We ran DFT-PBEsol on monoclinic InGaAlPAs2 [Cm] and found that its volume of the unit cell (12 atoms) is 282.3 Å³. When AlB2-type ZrB2 is calculated with DFT (r2SCAN), the cell volume V (Z = 1) is 30.86 Å³. When tetragonal ordered Ca3Mg0.5Cd1.5Ga [I4mm] is calculated with hybrid DFT (HSE06), the unit cell volume (24 atoms) is 666.8 Å³. When ZnMnSi2O6 [C2/c] is calculated with r2SCAN+rVV10, the conventional cell volume (40 atoms) is 452.8 Å³. We ran optB86b-vdW on Bi2O2S [Pnnm] and found that its conventional cell volume is 177.7 Å³ and its number of formula units Z is 2. When tetragonal RbCrF4 [P4/mbm] is calculated with r2SCAN+rVV10, the unit-cell volume is 174.6 Å³ and the number of formula units Z is 2. When TiAuAl [P-62m] is calculated with DFT (LDA), the volume of the unit cell is 143.2 Å³, the number of formula units Z is 3 and the volume per atom is 15.91 Å³. When Zr5Sc3Si [Fmm2] is calculated with hybrid DFT (HSE06), the volume of the conventional unit cell (36 atoms) is 792.4 Å³. When monoclinic Nb3Co4Al5 [Pm] is calculated with DFT-PBEsol, the volume of the conventional unit cell (Z = 1) is 164.4 Å³. When orthorhombic CaZn2 [Imma] is calculated with SCAN, the conventional cell volume is 242.4 Å³ and the number of formula units Z is 4. We ran DFT-PBE on SrSi [Cmcm] and found that its cell volume V is 222.3 Å³ and its number of formula units Z is 4. We ran TM on Pb2MgSi2O7 [P-421m] and found that its unit cell volume (Z = 2) is 338.7 Å³. When cubic ThAuIn [F-43m] is calculated with r2SCANh, the unit cell volume is 326.2 Å³, the number of atoms in the cell is 12 and the volume per atom is 27.18 Å³. We ran PBE+U on cubic CsLiMoO4 and found that its conventional cell volume (28 atoms) is 620.0 Å³. When tetragonal ZrIrIn5 [P4/mmm] is calculated with DFT-PBEsol, the conventional cell volume (7 atoms) is 149.7 Å³. We ran PET-OMat-S (machine-learned potential) on rhombohedral ordered Cd0.75Zn0.25S0.5Te0.5 [R3m] and found that its volume of the unit cell (hexagonal axes, 24 atoms) is 705.1 Å³. When MoWPt4 [P6/mmm] is calculated with DFT-PBEsol, the unit cell volume is 90.71 Å³ and the number of formula units Z is 1. When monoclinic Ag3Pd2Sn [C2] is calculated with DFT-PBEsol, the cell volume V is 198.7 Å³ and the number of atoms in the cell is 12. We ran WC on monoclinic Ni5S [C2/m] and found that its cell volume (12 atoms) is 128.3 Å³ and its volume per atom is 10.69 Å³. When MgHoSn [I4/mmm] is calculated with DFT-PBEsol, the volume of the conventional unit cell is 304.1 Å³ and the number of atoms in the cell is 12. When AuSnSb [F-43m] is calculated with hybrid DFT (HSE06), the unit cell volume (Z = 4) is 311.4 Å³. When triclinic Be2Sb2O7 [P-1] is calculated with DFT-PBEsol, the volume of the conventional unit cell is 113.7 Å³ and the number of atoms in the cell is 11. We ran r2SCAN+rVV10 on monoclinic CdSnAsP [Cc] and found that its volume of the conventional unit cell is 424.5 Å³ and its number of formula units Z is 4. When tetragonal MgSc7Rh2Ag6 [I4mm] is calculated with PET-MAD-S 1.6 (machine-learned potential), the unit cell volume (Z = 2) is 602.8 Å³.